First-principles data

## Mg5CaP4 (P-3m1), (0001) plane strained biaxially by +0.8%
PBEsol results
wavenumber of the lowest-lying optical phonon at the Brillouin zone centre (negative if imaginary): 89.45 cm^-1
orientationally averaged electronic relative permittivity εr,∞: 8.788
long-wavelength refractive index n∞ averaged over polarisation directions: 2.964
birefringence Δn (ne − no): 0.104

## Ga2Mg8Si (C2/m)
r²SCAN results
Ga 4s partial density of states at the Fermi level per eV per Ga atom: 0.039
Ga 4p partial density of states at the Fermi level per eV per Ga atom: 0.22
Si 3p partial density of states at the Fermi level per eV per Si atom: 0.15